crystal	symmetry	functional	result
BaCu2S2	I4/mmm	DFT-PBEsol	conventional cell volume 182.9 Å³; number of formula units Z 2
RbKSi6As6	Pm	r2SCAN+rVV10	volume of the conventional unit cell 359.5 Å³; number of formula units Z 1
FrLi$_{3}$S$_{2}$	P$\bar{3}$m1, trigonal	DFT-PBEsol	unit cell volume 193.1 Å³; number of formula units Z 1
NiRhSb$_{6}$	C2/m, monoclinic	r2SCAN+rVV10	unit-cell volume 783.0 Å³; number of formula units Z 4
ZrAuAl	P63mc	r2SCAN+SOC	cell volume 112.1 Å³; number of atoms in the cell 6
InAlP$_{2}$	P3m1, trigonal	DFT-r2SCAN	volume of the unit cell 91.90 Å³; number of formula units Z 1; volume per atom 22.98 Å³
K$_{2}$Be$_{2}$Si$_{3}$O$_{9}$	P2$_{1}$/c, monoclinic	DFT-r2SCAN	volume of the unit cell 818.6 Å³; number of atoms in the cell 64
MgPbCdSnTe4	P2/m	DFT-HSE06	unit-cell volume 242.7 Å³; number of formula units Z 1; volume per atom 30.34 Å³
MgHgZn$_{2}$Se$_{4}$	I$\bar{4}$, tetragonal	DFT-HSE06	unit cell volume 406.2 Å³; number of formula units Z 2
Rh2O3(II)-type Al$_{2}$O$_{3}$	-	DFT-PBEsol	volume of the conventional unit cell 167.4 Å³; number of formula units Z 4
Ti$_{4}$MoSb	P4/mmm, tetragonal	DFT-r2SCAN	volume of the unit cell 103.2 Å³; number of atoms in the cell 6
zinc-blende GaAs	F-43m	r2SCAN+D4	volume of the conventional unit cell 180.2 Å³; number of formula units Z 4
Eu$_{2}$OsRh$_{4}$B$_{4}$	Fmmm, orthorhombic	DFT-r2SCAN	unit cell volume (Z = 4) 613.4 Å³
CoNi$_{2}$	Cmcm, orthorhombic	DFT-r2SCAN	unit cell volume 126.8 Å³; number of formula units Z 4
Dy2O2(CN2)	P-3m1	r2SCAN+rVV10	unit cell volume (Z = 1) 96.04 Å³
SnZrS$_{3}$	R3m, rhombohedral	DFT-PBEsol	unit-cell volume (hexagonal axes, 15 atoms) 382.6 Å³; volume per atom 25.51 Å³
alpha-Ge	-	DFT-r2SCAN	unit cell volume 183.5 Å³; number of atoms in the cell 8; volume per atom 22.93 Å³
CsCl-type LaZn	Pm$\bar{3}$m, cubic	DFT-r2SCAN	conventional cell volume 52.83 Å³; number of formula units Z 1
LaAgAl$_{6}$	P4/mmm, tetragonal	DFT-r2SCAN	unit cell volume 162.5 Å³; number of formula units Z 1
ordered Ta$_{1.5}$Nb$_{1.5}$Ru	I4mm, tetragonal	HISS	conventional cell volume (16 atoms) 266.7 Å³
WReS$_{4}$	R3m, rhombohedral	PBE+D3(BJ)	unit-cell volume (hexagonal axes) 310.8 Å³; number of formula units Z 3
AlSnO3	P-31m	DFT-r2SCAN	volume of the unit cell 138.1 Å³; number of atoms in the cell 10; volume per atom 13.81 Å³
Sr$_{3}$PbO$_{4}$	I4mm, tetragonal	DFT (LDA)	unit-cell volume 256.1 Å³; number of atoms in the cell 16
Sc$_{2}$S$_{3}$	C2/m, monoclinic	DFT-r2SCAN	cell volume 862.4 Å³; number of formula units Z 8; volume per atom 21.56 Å³